When the V_Mo-N_S associate in molybdenite (molybdenum disulphide) [#194] is calculated with r²SCAN (remark: N_S–v_Mo(-1) can rearrange into a lower defect; N_S–v_Mo can rearrange into a lower defect), the binding energy for N_S^0 + V_Mo^1- ⇌ (N_S–V_Mo)^1- (energy cost of separating the pair) is 0.19 eV. We ran r²SCAN on Cl on C's site next to interstitial H in 4H-SiC [P63mc] and found that its binding energy for Cl_C^3+ + H_i^1- ⇌ (Cl_C–H_i)^2+ (energy cost of separating the pair) is 2.37 eV, its binding energy for Cl_C^2+ + H_i^1- ⇌ (Cl_C–H_i)^1+ (energy cost of separating the pair) is 1.91 eV, its binding energy for Cl_C^1+ + H_i^1- ⇌ (Cl_C–H_i)^0 (energy cost of separating the pair) is 1.53 eV and its binding energy for Cl_C^0 + H_i^1- ⇌ (Cl_C–H_i)^1- (energy cost of separating the pair) is 1.04 eV. We ran r²SCAN on the O_i-H_i associate in bixbyite indium(III) oxide and found that its binding energy for H_i^1+ + O_i^0 ⇌ (H_i–O_i)^1+ (energy cost of separating the pair) is 0.16 eV. We ran HSE06 on the Si_Al-La_Al associate in α-aluminum oxide [#167] (remark: some electrons of La_Al–Si_Al(-3) may be the host's own; some electrons of Si_Al(-3) may be the host's own) and found that its binding energy for La_Al^0 + Si_Al^3- ⇌ (La_Al–Si_Al)^3- (energy cost of separating the pair) is 1.15 eV. We ran HSE06 on Ga on Sn's site next to interstitial H in alpha-SnO [P4/nmm] and found that its binding energy for E_F at the VBM (energy cost of separating the pair) is 1.56 eV, its binding energy for E_F at midgap (energy cost of separating the pair) is 1.95 eV, its binding energy for E_F at the CBM (energy cost of separating the pair) is 1.95 eV and its binding energy for neutral defects (energy cost of separating the pair) is 2.34 eV. When the F_O-C_O associate in β-gallium(III) oxide [#12] is calculated with r²SCAN (remark: C_O–F_O(+5) may not be converged), the binding energy for C_O^4+ + F_O^1+ ⇌ (C_O–F_O)^5+ (energy cost of separating the pair) is -1.14 eV. We ran HSE06 on the V_W-Cl_Se associate in 2H-tungsten diselenide and found that its binding energy for E_F at the VBM (energy cost of separating the pair) is 1.25 eV, its binding energy for E_F at midgap (energy cost of separating the pair) is 1.92 eV, its binding energy for E_F at the CBM (energy cost of separating the pair) is 2.30 eV and its binding energy for neutral defects (energy cost of separating the pair) is 2.50 eV. We ran HSE06 on the Mg_Si-C_O associate in alpha-quartz silicon dioxide (remark: C_O–Mg_Si(-4) may not be converged) and found that its binding energy for C_O^2- + Mg_Si^2- ⇌ (C_O–Mg_Si)^4- (energy cost of separating the pair) is -3.93 eV.